Calculated properties

Calculations on W2Au10Zn3Pd (Amm2) (-1% biaxial strain in the (001) plane) with GGA-PBEsol yield a calculated band gap of 0.00 eV.
Calculations on Au<sub>2</sub>Y<sub>3</sub> (P4/mbm) with r²SCAN yield a states at Fermi level with spin-orbit coupling of 1.04 per eV per atom.
With HSE06, we obtain for Ac<sub>2</sub>LuO<sub>7</sub>Sb (Imma) a calculated least direct gap of 4.14 eV, a calculated band gap with spin-orbit coupling of 3.99 eV and a calculated least direct gap with spin-orbit coupling of 3.99 eV.
With r²SCAN+rVV10, we obtain for Se<sub>6</sub>Si<sub>2</sub>SnZr (R3) a bulk modulus of 30 GPa.
With HSE06, we obtain for poitevinite (CuSO<sub>4</sub>·H<sub>2</sub>O) a calculated band gap of 4.21 eV.
With r²SCAN+rVV10, we obtain for AsFSe<sub>2</sub>Sr (P4/nmm) an electrons per atom (filled shells, As 4s) of 1.9, a band centre from the valence band top (filled shells, As 4s) of -10.54 eV, an electrons per atom (filled shells, As 4p) of 2.4, a band centre from the valence band top (filled shells, As 4p) of -3.58 eV, an electrons per atom (filled shells, Se 4p) of 4.6 and a band centre from the valence band top (filled shells, Se 4p) of -2.16 eV.
Calculations on Cl<sub>4</sub>PbRb<sub>2</sub> (C2/m) with GGA-PBEsol yield a volume of 31.7 Å³/atom.
Calculations on NV<sub>2</sub>Zr (P4/nmm) with MS-B86bl yield a density of states within about 0.2 eV of the Fermi level of 0.824 states/eV per atom.
With r²SCAN+rVV10, we obtain for I4mm BaSrTi<sub>2</sub>O<sub>6</sub>(100) [perovskite (110)] covered by Fm-3m LaH<sub>2</sub>(110) a shortest distance across of 2.38 Å and an interface dipole of -2.06 eV.
With GGA-PBEsol, we obtain for BaRh<sub>2</sub>Sb<sub>2</sub> (I4/mmm) a lowest optical phonon at the zone centre (negative if imaginary) of 81.74 cm⁻¹.
With r²SCAN with HSE06's shift, we obtain for non-crystalline As<sub>0.45</sub>Se<sub>0.55</sub> (remark: a learned potential made the glass) a refractive index at 1550 nm of 2.918.
Calculations on Ag4Te3S8 (R-3m) with r²SCAN yield a field gradient Vzz (Te) of 8.17 ×10²¹ V/m² and a field gradient's asymmetry (Te) of 0.22.
Calculations on K2FeO4 (Pnma) with r²SCAN+U yield a field gradient Vzz (Fe) of 0.25 ×10²¹ V/m² and a field gradient's asymmetry (Fe) of 0.31.
Calculations on YZrRu2 (P4/mmm) with r²SCAN yield a width of hyperbolic range of 0.00 eV and a mean interband ε2 from 800 to 2500 nm of 17.
Calculations on the (100) face of CdHgTe<sub>2</sub> (Pbam) with r²SCAN+rVV10 yield a surface energy of 0.21 J/m2.
Calculations on CGaMnNb (P-6m2) with r²SCAN (remark: doubtful) yield a volume of 13.3 Å³/atom.